We ran r2SCAN+D4 on YTeCl in P2_1/m and found that its unit cell volume is 209.9 Å³ and its number of formula units Z is 2.
When Ag3TiF7 in Cm is calculated with r2SCAN+rVV10, the unit cell volume (22 atoms) is 289.0 Å³.
We ran DFT-r2SCAN on Zr2RhCu in P2_1/m and found that its unit cell volume is 143.0 Å³ and its number of atoms in the cell is 8.
When SnTiNb2S8 in Cm is calculated with r2SCAN+D3(BJ), the unit cell volume is 484.7 Å³ and the number of atoms in the cell is 24.